Computed values

We ran vdW-DF3-opt2 on TiRu2 (space group P-6m2) and found that its unit cell volume (6 atoms) is 85.70 Å³.
We ran rev-vdW-DF2 on HfSSe (space group P3m1, No. 156) and found that its unit cell volume (3 atoms) is 70.52 Å³.
When AlGa3AsP2Sb (space group Cm, No. 8) is calculated with GGA-PBE, the unit cell volume is 379.4 Å³ and the number of atoms in the cell is 16.
We ran PET-OMAD-S (machine-learned potential) on AlAgPtRu (space group F-43m, No. 216) and found that its unit cell volume is 232.9 Å³ and its number of formula units Z is 4.
We ran r²SCAN on Ca2Pt2P (space group C2/c) and found that its unit cell volume is 399.4 Å³ and its number of atoms in the cell is 20.
When ScKCs2Br6 (space group P2_1/c, No. 14) is calculated with r²SCAN+rVV10, the unit cell volume (Z = 2) is 732.8 Å³.
We ran GGA-PBEsol on Ba3Sr (space group Fm-3m) and found that its unit cell volume is 901.1 Å³, its number of formula units Z is 4 and its volume per atom is 56.32 Å³.
We ran revTPSS on Li2BaTe2 (space group I4/mmm, No. 139) and found that its unit cell volume (10 atoms) is 284.2 Å³.
We ran GGA-PBE on Nb2AsP (space group Imm2) and found that its unit cell volume is 134.8 Å³ and its number of formula units Z is 2.
When Ag3Sc3HfS8 (space group C2/m) is calculated with r²SCAN, the unit cell volume is 635.7 Å³, the number of atoms in the cell is 30 and the volume per atom is 21.19 Å³.
When Ir4Zr3Si4 (space group Immm, No. 71) is calculated with DFT-LDA, the unit cell volume (22 atoms) is 336.6 Å³ and the volume per atom is 15.30 Å³.
When MgCaPO3N (space group Pnma, No. 62) is calculated with r²SCAN, the unit cell volume is 344.1 Å³ and the number of formula units Z is 4.
We ran rVV10 on Al4Ga4TeSe7 (space group P3m1, No. 156) and found that its unit cell volume is 422.2 Å³ and its number of atoms in the cell is 16.
When pyrite-type RuS2 (space group Pa-3) is calculated with PET-MAD-S 1.6 (machine-learned potential), the unit cell volume is 179.9 Å³, the number of formula units Z is 4 and the volume per atom is 14.99 Å³.
We ran PBE+D3(BJ) on ZnHgTe2 (space group P-4m2, No. 115) and found that its unit cell volume is 127.8 Å³, its number of atoms in the cell is 4 and its volume per atom is 31.95 Å³.
When Al6Si5 (space group R-3c, No. 167) is calculated with TPSS, the unit cell volume (hexagonal axes, 66 atoms) is 1265 Å³.